| Compound | Symmetry | Case | Method | Remark | Result |
|---|---|---|---|---|---|
| zirconium germanate (110) surface | I4_1/amd | top layer 2 O, then ZrGe | r²SCAN | - | surface relaxation Δz of the outer O atoms (relative to the slab center, outward positive) 0.08 angstrom |
| Cs4AtCl3 | Cmmm | - | r2SCAN+rVV10 | - | average volume of cesium atoms by Bader partitioning 40.9 Å3; average volume of astatine atoms by Bader partitioning 64.2 Å3; average volume of chlorine atoms by Bader partitioning 41.6 Å3 |
| YHfF7 | P2_1 | - | HSE06 | - | calculated energy gap 9.22 eV |
| Au2ZnGa | C2/c | - | r²SCAN | - | unscreened Drude plasma frequency ħω_p 6.96 eV; lowest of the three principal unscreened plasma energies 6.72 eV; lowest plasmon energy ħω_pl 10.92 eV; plasmonic figure of merit −ε′/ε″ at 633 nm 1.0; αs (opaque sample) 21 %; daylight transmittance of a 10 nm film 17 % |
| NaNd2IrO6 (001) surface | P2_1/c | top layer 2 O, then NaIr, from the bulk band edges | r²SCAN | 4f levels left out | E_vac − E_VBM 4.96 eV |
| Sc3Bi2As | Fddd | - | r2SCAN+rVV10 | - | atomic volume 24.5 Å³ per atom |
| CsCaAsO4 | P21/m | - | r²SCAN | - | distance to the convex hull 1 meV per atom; E_coh per atom 4.68 eV atom⁻¹; ρ_calc 3.98 g cm⁻³ |
| Im-3m Li(110) on Pm-3m AuZn(111), fit 4 | - | - | r2SCAN+rVV10 | - | ideal work of separation (W_sep) 2.32 J/m^2; shortest interatomic distance across the interface 2.48 angstrom; ΔΦ (Li relative to AuZn) -1.35 eV |
| Sn3SiGe4 | Cm | +3% axial strain in the [001] direction | PBEsol | - | electronic density of states near the Fermi level (within about 0.2 eV) 0.130 states/eV per atom; strain energy 5.609 meV per atom; stress along the uniaxial loading direction (positive for tension) 2.199 GPa |
| RbTc3Br10 | C2/m | - | r2SCAN+rVV10 | - | magnetic moment per atom 0.00 μB/atom |
| Cu2GaS3 | Cc | - | r²SCAN | - | thermal-conductivity-weighted median phonon mean free path at room temperature from r2SCAN BTE calculations 246.4 nm; Γ_4ph/Γ_total of heat-carrying phonons at room temperature (r2SCAN, BTE) 15.0 % |
| GeSi7O16 | P3_121 | - | r²SCAN | - | coefficient of thermal expansion (CTE) in the a direction at room temperature 8.9 ×10⁻⁶ K⁻¹; thermal expansion coefficient along the b axis at room temperature 8.9 ×10⁻⁶ K⁻¹; αc(300 K) 3.2 ×10⁻⁶ K⁻¹ |